{"formula": "tetragonal As4Ga2SnZn", "sg": "I-42m", "xc": "r2SCAN", "volume of the conventional unit cell [Å³]": 384.3, "number of atoms in the cell": 16}
{"formula": "L12 Al3Ti", "sg": "Pm-3m", "xc": "r2SCAN", "volume of the conventional unit cell [Å³]": 61.92, "number of atoms in the cell": 4, "volume per atom [Å³]": 15.48}
{"formula": "orthorhombic CuHfS4Sc", "sg": "Imma", "xc": "PET-OMAD-S (machine-learned potential)", "volume of the conventional unit cell (Z = 4) [Å³]": 541.7}
{"formula": "CsRbHfCl6", "sg": "F-43m", "xc": "r2SCAN", "volume of the conventional unit cell [Å³]": 1109, "number of formula units Z": 4}
{"formula": "orthorhombic AlGaIn6Te8", "sg": "Amm2", "xc": "PBE", "volume of the conventional unit cell [Å³]": 1055, "number of formula units Z": 2, "volume per atom [Å³]": 32.96}
{"formula": "hexagonal PdPt", "sg": "P-6m2", "xc": "AM05", "volume of the conventional unit cell [Å³]": 29.45, "number of formula units Z": 1}
{"formula": "Sc2GeHfO7", "sg": "Cm", "xc": "r2SCAN", "volume of the conventional unit cell (22 atoms) [Å³]": 297.4, "volume per atom [Å³]": 13.52}
{"formula": "orthorhombic Co5TaTi6", "sg": "Immm", "xc": "PBEsol", "volume of the conventional unit cell (24 atoms) [Å³]": 319.1}
{"formula": "hexagonal Ga3HHf5", "sg": "P63/mcm", "xc": "r2SCAN", "volume of the conventional unit cell (18 atoms) [Å³]": 309.8}
{"formula": "HfZrBiAs", "sg": "P63mc", "xc": "r2SCAN", "volume of the conventional unit cell (8 atoms) [Å³]": 182.2, "volume per atom [Å³]": 22.77}
{"formula": "orthorhombic Li2Se2V", "sg": "I222", "xc": "PBEsol", "volume of the conventional unit cell (Z = 4) [Å³]": 405.4, "volume per atom [Å³]": 20.27}
{"formula": "halite (ClNa)", "xc": "PBEsol, at 300 K with vibrations, on the crystal relaxed again in that", "volume of the conventional unit cell [Å³]": 183.0, "number of atoms in the cell": 8, "volume per atom [Å³]": 22.87}
{"formula": "orthorhombic CdCu2S2SnTe2", "sg": "Fmm2", "xc": "PBEsol", "volume of the conventional unit cell (32 atoms) [Å³]": 793.3}
{"formula": "Fe3Zn4", "sg": "P63/m", "xc": "r2SCAN", "volume of the conventional unit cell (Z = 2) [Å³]": 181.4}
{"formula": "LaNi2Ga2", "sg": "I4/mmm", "xc": "r2SCAN", "volume of the conventional unit cell [Å³]": 176.3, "number of formula units Z": 2}
{"formula": "tetragonal Au2CuPd4Pt", "sg": "I4/mmm", "xc": "HSE06", "volume of the conventional unit cell [Å³]": 243.8, "number of atoms in the cell": 16}
{"formula": "cubic AlGaY2", "sg": "Fm-3m", "xc": "r2SCAN", "volume of the conventional unit cell [Å³]": 369.1, "number of formula units Z": 4, "volume per atom [Å³]": 23.07}
{"formula": "tetragonal AuBa2IrN", "sg": "P4/mmm", "xc": "LDA", "volume of the conventional unit cell (5 atoms) [Å³]": 115.3, "volume per atom [Å³]": 23.07}
{"formula": "trigonal BaLi4SrTe4", "sg": "P-3m1", "xc": "HSEsol", "volume of the conventional unit cell [Å³]": 291.1, "number of atoms in the cell": 10}
{"formula": "LiYTe2", "sg": "I41/amd", "xc": "WC", "volume of the conventional unit cell (16 atoms) [Å³]": 445.8}
{"formula": "cubic FeMoV2", "sg": "Fm-3m", "xc": "SevenNet-0 (machine-learned potential)", "volume of the conventional unit cell (16 atoms) [Å³]": 212.0}
{"formula": "trigonal Ag5Al6AuSc6", "sg": "P3", "xc": "PET-OMAD-S (machine-learned potential)", "volume of the conventional unit cell [Å³]": 327.2, "number of atoms in the cell": 18}
{"formula": "trigonal Ag2As2CaSr", "sg": "P-3m1", "xc": "r2SCAN", "volume of the conventional unit cell [Å³]": 141.6, "number of formula units Z": 1}
{"formula": "L12 Co3V", "xc": "HSE06", "volume of the conventional unit cell (Z = 1) [Å³]": 41.35}
{"formula": "ThCr2Si2-type As2BaPd2", "sg": "I4/mmm", "xc": "PBE", "volume of the conventional unit cell [Å³]": 217.0, "number of formula units Z": 2}
{"formula": "monoclinic Mo3Ni4Se16W", "sg": "C2", "xc": "PBEsol", "volume of the conventional unit cell (48 atoms) [Å³]": 882.1, "volume per atom [Å³]": 18.38}
{"formula": "TiP", "sg": "Fm-3m", "xc": "optB88-vdW", "volume of the conventional unit cell (8 atoms) [Å³]": 124.7}
{"formula": "monoclinic AcBi2NiO9Tc", "sg": "P21", "xc": "r2SCAN+U", "volume of the conventional unit cell [Å³]": 385.3, "number of formula units Z": 2}
{"formula": "tetragonal TiZn", "sg": "P4/mmm", "xc": "r2SCAN", "volume of the conventional unit cell [Å³]": 30.68, "number of atoms in the cell": 2, "volume per atom [Å³]": 15.34}
{"formula": "tetragonal MnTe", "sg": "I-4m2", "xc": "r2SCAN", "volume of the conventional unit cell (Z = 2) [Å³]": 125.7}
{"formula": "tetragonal InIr4TlU4", "sg": "P4/m", "xc": "PET-OMat-S (machine-learned potential)", "volume of the conventional unit cell [Å³]": 210.2, "number of formula units Z": 1}
{"formula": "rhombohedral B4Hf3N", "sg": "R-3m", "xc": "r2SCAN", "volume of the conventional unit cell (hexagonal axes) [Å³]": 248.2, "number of atoms in the cell": 24}